DFT results

Q: What does PET-OMAD-S (machine-learned potential) give for SnAsGe$_2$ (Pmm2, No. 25)?
A: The unit cell volume is 83.48 Å³ and the number of formula units Z is 1.

Task: estimate the DFT (PBE) result for La$_2$Ag$_4$PbGa (R$\bar{3}$m, No. 166).
Answer: volume of the conventional unit cell (hexagonal axes, 24 atoms) 572.9 Å³

Task: estimate the SOGGA result for Sr$_2$ZnSb$_2$ (Cmc2$_1$, No. 36).
Answer: unit cell volume (Z = 4) 615.3 Å³

Task: estimate the r²SCAN+rVV10 result for Fe$_2$Ga$_5$Cl$_9$ (I4mm, No. 107).
Answer: cell volume V (32 atoms) 730.2 Å³ and volume per atom 22.82 Å³

Task: estimate the PET-OMat-S+D3(BJ) (machine-learned potential) result for alpha-MgCl2 (R-3m).
Answer: unit-cell volume (hexagonal axes, Z = 3) 198.4 Å³

Task: estimate the r2SCAN meta-GGA result for SrS$_2$O$_6$ (R$\bar{3}$m, No. 166).
Answer: unit cell volume (hexagonal axes, Z = 3) 372.3 Å³

Q: What does r2SCAN meta-GGA give for LaFeN$_2$ (I$\bar{4}$2d, No. 122)?
A: The conventional cell volume (16 atoms) is 229.1 Å³.

Q: What does DFT (PBEsol) give for MgScCuAg$_3$ (R3m, No. 160)?
A: The unit cell volume (hexagonal axes, 18 atoms) is 315.3 Å³.

Task: estimate the B3LYP result for SrInO6I (P312).
Answer: cell volume V 137.1 Å³ and number of formula units Z 1

Q: What does r²SCAN+rVV10 give for GaAsSe (Pbam, No. 55)?
A: The unit cell volume (Z = 8) is 583.9 Å³.

Q: What does MACE-MPA-0 (machine-learned potential) give for RbNaCuSb (P2$_1$/m, No. 11)?
A: The unit-cell volume (8 atoms) is 238.3 Å³.

Task: estimate the DFT (PBEsol) result for MoWC$_2$ (P$\bar{6}$m2, No. 187).
Answer: unit cell volume 81.77 Å³ and number of formula units Z 2

Q: What does r2SCAN meta-GGA give for La$_2$ScAlO$_6$ (I4/m, No. 87)?
A: The conventional cell volume (Z = 2) is 240.6 Å³ and the volume per atom is 12.03 Å³.

Q: What does PET-OMat-S (machine-learned potential) give for FeRu$_2$Sn$_3$ (Imma, No. 74)?
A: The volume of the unit cell is 469.8 Å³ and the number of atoms in the cell is 24.

Q: What does r2SCAN meta-GGA give for Au$_3$Zn$_5$ (Cmmm, No. 65)?
A: The conventional cell volume is 245.3 Å³ and the number of atoms in the cell is 16.

Q: What does r²SCAN+rVV10 give for La$_3$InBr$_3$ (Pm$\bar{3}$m, No. 221)?
A: The conventional cell volume is 241.5 Å³ and the number of formula units Z is 1.

Q: What does r²SCAN+rVV10 give for Na6Mg3Si4Se12 (P2)?
A: The cell volume is 577.5 Å³ and the number of formula units Z is 1.

Q: What does HSE06 hybrid DFT give for TiNbVBi (I4/mmm)?
A: The volume of the conventional unit cell (16 atoms) is 285.9 Å³.

Q: What does r2SCAN meta-GGA give for B20 CoGe (P213)?
A: The cell volume (8 atoms) is 96.33 Å³ and the volume per atom is 12.04 Å³.

Task: estimate the HSE06 hybrid DFT result for LiAlSi (F$\bar{4}$3m, No. 216).
Answer: unit-cell volume (12 atoms) 206.2 Å³

Task: estimate the DFT (PBEsol) result for YRhInAl$_4$ (P4/mmm, No. 123).
Answer: unit-cell volume 129.7 Å³ and number of formula units Z 1

Task: estimate the r2SCAN meta-GGA result for zinc-blende BeS.
Answer: unit cell volume 115.7 Å³ and number of atoms in the cell 8

Q: What does r2SCAN meta-GGA give for La$_2$PdMgSb$_2$O$_2$ (P$\bar{4}$m2, No. 115)?
A: The volume of the conventional unit cell is 174.6 Å³, the number of atoms in the cell is 8 and the volume per atom is 21.83 Å³.

Q: What does rev-vdW-DF2 give for Sn2Ge2SSe3 (Pm)?
A: The unit cell volume is 207.3 Å³ and the number of formula units Z is 1.

Task: estimate the r2SCAN meta-GGA result for Y$_2$S$_2$Se (Immm, No. 71).
Answer: conventional cell volume 276.3 Å³ and number of formula units Z 2

Task: estimate the MS0 result for Rb3KNa4S4 (I4mm).
Answer: volume of the unit cell 652.0 Å³ and number of atoms in the cell 24

Task: estimate the AM05 result for CsRbSb2STe3 (P1).
Answer: unit cell volume 349.1 Å³, number of atoms in the cell 8 and volume per atom 43.64 Å³

Task: estimate the optB86b-vdW result for CaFeSi$_2$O$_6$ hedenbergite.
Answer: unit cell volume 445.6 Å³, number of atoms in the cell 40 and volume per atom 11.14 Å³

Q: What does vdW-DF3-opt2 give for SnGeTe$_2$ (Pm, No. 6)?
A: The volume of the unit cell is 130.8 Å³ and the number of formula units Z is 1.

Q: What does PET-MAD-S 1.6 (machine-learned potential) give for BiNbO$_4$ (I4$_1$/amd, No. 141)?
A: The cell volume V (Z = 4) is 375.1 Å³.

Q: What does DFT (PBE) give for Co2PdPtCu4 (P4mm)?
A: The unit cell volume (8 atoms) is 101.8 Å³ and the volume per atom is 12.72 Å³.

Q: What does r²SCAN+rVV10 give for LiInS$_2$ (Pnnm, No. 58)?
A: The unit cell volume (Z = 2) is 148.3 Å³ and the volume per atom is 18.54 Å³.